{"formula": "Cs2KMoBr6", "sg": "No. 225", "xc": "r²SCAN+U+rVV10", "net magnetisation [μB per formula unit]": 0.00}
{"formula": "NiO", "sg": "Pm-3m", "xc": "DFT-r2SCAN", "remark": "not the ground state", "net magnetisation [μB per formula unit]": 2.0}
{"formula": "HfHg7As16", "sg": "No. 1", "xc": "r²SCAN+rVV10", "net magnetisation [μB per formula unit]": 0.00}
{"formula": "InAlSi2Te6", "sg": "R3", "xc": "r²SCAN+rVV10", "net magnetisation [μB per formula unit]": 0.00}
{"formula": "TiTaF7", "sg": "No. 74", "xc": "r²SCAN+U+rVV10", "net magnetisation [μB per formula unit]": 2.00}
{"formula": "PaCu2Si2", "sg": "I4/mmm", "xc": "DFT-r2SCAN", "remark": "the magnetic order is undecided", "net magnetisation [μB per formula unit]": 0.33}
{"formula": "YbGe2As2", "sg": "No. 166", "xc": "r²SCAN+D4", "net magnetisation [μB per formula unit]": 0.00}
{"formula": "ScFeC2", "sg": "No. 38", "xc": "PBEsol+SOC", "remark": "other calculations of this phase find no net moment", "net magnetisation [μB per formula unit]": 0.82}
{"formula": "AgZn3Pd(PO4)3", "sg": "C2/c", "xc": "r²SCAN+rVV10", "net magnetisation [μB per formula unit]": 0.00}
{"formula": "MoCo2", "sg": "No. 227", "xc": "DFT-PBEsol", "remark": "another spin order may be lower", "net magnetisation [μB per formula unit]": 1.14}
{"formula": "Th2TiO6", "sg": "No. 15", "xc": "DFT-r2SCAN", "net magnetisation [μB per formula unit]": 0.00}
{"formula": "Na2GaVF8", "sg": "No. 65", "xc": "r²SCAN+U", "net magnetisation [μB per formula unit]": 2.00}
{"formula": "Sr3Ga2N4", "sg": "No. 52", "xc": "DFT-r2SCAN", "net magnetisation [μB per formula unit]": 0.00}
{"formula": "CsCuUTeS2", "sg": "Cmcm", "xc": "r²SCAN+rVV10", "remark": "the magnetic order is undecided", "net magnetisation [μB per formula unit]": 2.00}
{"formula": "K2ReCl3Br3", "sg": "No. 160", "xc": "PW91", "remark": "another spin order may be lower", "net magnetisation [μB per formula unit]": 3.00}
{"formula": "MnZn3", "sg": "No. 221", "xc": "DFT-PBE", "remark": "not the ground state", "net magnetisation [μB per formula unit]": 2.64}
{"formula": "BaFeNO5", "sg": "No. 8", "xc": "PBE+U", "remark": "another spin order may be lower", "net magnetisation [μB per formula unit]": 5.00}
{"formula": "Sr3Cu2O4Cl2", "sg": "No. 139", "xc": "DFT-r2SCAN", "net magnetisation [μB per formula unit]": 0.00}
{"formula": "LiCa2Al3", "sg": "No. 166", "xc": "DFT-r2SCAN", "net magnetisation [μB per formula unit]": 0.00}
{"formula": "LiCu3S2", "sg": "No. 115", "xc": "DFT-HSE06", "net magnetisation [μB per formula unit]": 0.00}
{"formula": "MgGe4V2O12", "sg": "No. 1", "xc": "r²SCAN+U", "net magnetisation [μB per formula unit]": 0.00}
{"formula": "TbGeBi", "sg": "No. 63", "xc": "r²SCAN+rVV10", "remark": "4f moments left out", "net magnetisation [μB per formula unit]": 0.00}
{"formula": "VReFe4", "sg": "F-43m", "xc": "WC", "remark": "another spin order may be lower", "net magnetisation [μB per formula unit]": 5.24}
{"formula": "Ba4Bi2O", "sg": "No. 107", "xc": "r²SCAN+rVV10", "net magnetisation [μB per formula unit]": 0.00}
{"formula": "RbRu2O5Cl", "sg": "No. 8", "xc": "r²SCAN+rVV10", "net magnetisation [μB per formula unit]": 0.00}
{"formula": "InSiSe3", "sg": "No. 12", "xc": "r²SCAN+rVV10", "net magnetisation [μB per formula unit]": 0.00}
{"formula": "LuCo2B2", "sg": "No. 139", "xc": "DFT-r2SCAN", "net magnetisation [μB per formula unit]": 0.00}
{"formula": "Ca4TlPb3", "sg": "R-3m", "xc": "DFT-r2SCAN", "net magnetisation [μB per formula unit]": 0.00}
{"formula": "LiTl2CrF6", "sg": "No. 225", "xc": "DFT-r2SCAN", "net magnetisation [μB per formula unit]": 3.0}
{"formula": "Pd8Pt2Cu", "sg": "No. 12", "xc": "DFT-r2SCAN", "net magnetisation [μB per formula unit]": 2.43}
{"formula": "MnNiSe2S2", "sg": "No. 8", "xc": "r²SCAN+rVV10", "remark": "another spin order may be lower", "net magnetisation [μB per formula unit]": 2.65}
{"formula": "WMoO6", "sg": "P21", "xc": "DFT-r2SCAN", "net magnetisation [μB per formula unit]": 0.00}